Simulation summary

crystal, space group, theory, formation enthalpy [eV per atom], lab value
Pt2 Pu1, No. 227, rMS-RPBEl, -0.97, "formation enthalpy = -190 kJ/mol (298 K, Knudsen effusion mass spectrometry)"
Mg4LaGa3, P4/mmm, MS1, -0.34, -
monoclinic CrCl₃, -, optB86b-vdW, -1.34, "formation enthalpy = -570.3 kJ/mol (monoclinic, 298 K)"
YScNi4, F-43m, r2SCAN, -0.42, -